First-principles data

Calculations on Cs2RbTl3Cl6 [C2/m, no. 12] with r2SCAN+rVV10 yield an average Cs Bader charge of 0.85 e, an average Rb Bader charge of 0.85 e, an average Tl Bader charge of 0.73 e and an average Cl Bader charge of -0.79 e.

With r2SCAN, we obtain for Ca2RhIn3 [P6_3/mmc, no. 194] an average Ca Bader charge of 1.33 e, an average Rh Bader charge of -1.23 e and an average In Bader charge of -0.48 e.

Calculations on CaLaRh4Ge4 [P4/mmm, no. 123] with r2SCAN yield an average Ca Bader charge of 1.43 e, an average La Bader charge of 1.58 e, an average Rh Bader charge of -0.64 e and an average Ge Bader charge of -0.12 e.

With r2SCAN, we obtain for Ti6Sb2N [P-3m1, no. 164] an average Ti Bader charge of 0.89 e, an average Sb Bader charge of -1.69 e and an average N Bader charge of -1.94 e.

Calculations on Na2PuSbSe4 [P2/m, no. 10] with r2SCAN+rVV10 yield an average Na Bader charge of 0.86 e, an average Pu Bader charge of 1.72 e, an average Sb Bader charge of 1.08 e and an average Se Bader charge of -1.13 e.

Calculations on C6H6F4N2O3 [P2_1, no. 4] with r2SCAN+rVV10 yield an average C Bader charge of 1.17 e, an average H Bader charge of 0.34 e, an average O Bader charge of -1.23 e, an average N Bader charge of -1.34 e and an average F Bader charge of -0.68 e.

Calculations on CsNbO(P2O7) [P2_1/c, no. 14] with r2SCAN yield an average Cs Bader charge of 0.93 e, an average Nb Bader charge of 2.89 e, an average P Bader charge of 3.88 e and an average O Bader charge of -1.45 e.

Calculations on lutetium thiophosphate [P2_1/c, no. 14] with r2SCAN+rVV10 yield an average Lu Bader charge of 2.00 e, an average P Bader charge of 1.60 e and an average S Bader charge of -0.90 e.

With r2SCAN+U+rVV10, we obtain for Cu5CrCl12 [C2/m, no. 12] an average Cu Bader charge of 0.95 e, an average Cr Bader charge of 1.66 e and an average Cl Bader charge of -0.53 e.

With r2SCAN, we obtain for YPt3Al9 [R32, no. 155] an average Y Bader charge of 1.58 e and an average Al Bader charge of 1.48 e.

With r2SCAN, we obtain for Ti3Pd4 [R-3] an average Ti Bader charge of 1.51 e and an average Pd Bader charge of -1.13 e.

With r2SCAN, we obtain for Ca2(SO3)(SO4) [P-1, no. 2] an average Ca Bader charge of 1.68 e, an average S Bader charge of 3.35 e and an average O Bader charge of -1.44 e.

Calculations on C6H18Cl4MnN2 [P21/c] with r2SCAN+rVV10 yield an average N Bader charge of -1.13 e, an average H Bader charge of 0.18 e, an average Mn Bader charge of 1.43 e, an average C Bader charge of 0.11 e and an average Cl Bader charge of -0.76 e.

Calculations on ScPdZn2 [Fm-3m, no. 225] with r2SCAN yield an average Sc Bader charge of 1.51 e, an average Pd Bader charge of -1.07 e and an average Zn Bader charge of -0.22 e.

Calculations on Cs5TaO4F2 [Amm2, no. 38] with r2SCAN+rVV10 yield an average Cs Bader charge of 0.86 e, an average Ta Bader charge of 2.72 e, an average O Bader charge of -1.31 e and an average F Bader charge of -0.88 e.

Calculations on Li2Mg6Pd [P-3m1, no. 164] with r2SCAN yield an average Li Bader charge of 0.83 e and an average Pd Bader charge of -4.01 e.

With r2SCAN+rVV10, we obtain for AgVP2S6 [P2/c] an average Ag Bader charge of 0.49 e, an average V Bader charge of 1.53 e, an average P Bader charge of 1.35 e and an average S Bader charge of -0.79 e.

With r2SCAN+rVV10, we obtain for beta-indium monoselenide [P6_3/mmc, no. 194] an average In Bader charge of 0.77 e and an average Se Bader charge of -0.77 e.

Calculations on YAc3O6 [R-3, no. 148] with r2SCAN yield an average Y Bader charge of 2.21 e, an average Ac Bader charge of 2.22 e and an average O Bader charge of -1.48 e.

With r2SCAN, we obtain for Nb3VMo4 [Pmmm, no. 47] an average Nb Bader charge of 0.56 e, an average V Bader charge of 0.67 e and an average Mo Bader charge of -0.58 e.

Calculations on TiCoRuAl [F-43m] with r2SCAN yield an average Ti Bader charge of 1.45 e, an average Co Bader charge of -1.15 e, an average Ru Bader charge of -2.15 e and an average Al Bader charge of 1.85 e.

With r2SCAN, we obtain for BaMgAu2Ga2 [P-3m1] an average Ba Bader charge of 1.31 e, an average Mg Bader charge of 1.61 e, an average Au Bader charge of -1.46 e and an average Ga Bader charge of 0.00 e.

With r2SCAN, we obtain for Hf5Te4 [I4/m] an average Hf Bader charge of 0.99 e and an average Te Bader charge of -1.24 e.

With r2SCAN+rVV10, we obtain for Ni2MnTe6 [C2/m, no. 12] an average Ni Bader charge of 0.09 e, an average Mn Bader charge of 0.84 e and an average Te Bader charge of -0.17 e.

Calculations on Hf4VFe5 [P4/mmm, no. 123] with r2SCAN yield an average Hf Bader charge of 1.27 e, an average V Bader charge of 0.77 e and an average Fe Bader charge of -1.17 e.

Calculations on ScNiCu2 [I4/mmm, no. 139] with r2SCAN yield an average Sc Bader charge of 1.51 e, an average Ni Bader charge of -0.67 e and an average Cu Bader charge of -0.42 e.

Calculations on KCa2PuO6 [R3] with r2SCAN+U yield an average K Bader charge of 0.84 e, an average Ca Bader charge of 1.61 e, an average Pu Bader charge of 2.72 e and an average O Bader charge of -1.13 e.

Calculations on RbBiCuBr6 [P1] with r2SCAN+U+rVV10 yield an average Rb Bader charge of 0.87 e, an average Bi Bader charge of 1.53 e, an average Cu Bader charge of 0.83 e and an average Br Bader charge of -0.54 e.

Calculations on Cu3Au [P6_3/mmc, no. 194] with r2SCAN yield an average Cu Bader charge of 0.19 e and an average Au Bader charge of -0.58 e.

With r2SCAN, we obtain for La3Zn3Ga8 [C2/m] an average La Bader charge of 1.38 e, an average Zn Bader charge of -0.25 e and an average Ga Bader charge of -0.43 e.

Calculations on Ba2CuZn3Ge4 [P-4m2, no. 115] with r2SCAN yield an average Ba Bader charge of 1.23 e, an average Cu Bader charge of -0.11 e, an average Zn Bader charge of 0.07 e and an average Ge Bader charge of -0.64 e.

Calculations on Ag4BiF10 [I4/m, no. 87] with r2SCAN yield an average Ag Bader charge of 1.18 e, an average Bi Bader charge of 2.29 e and an average F Bader charge of -0.70 e.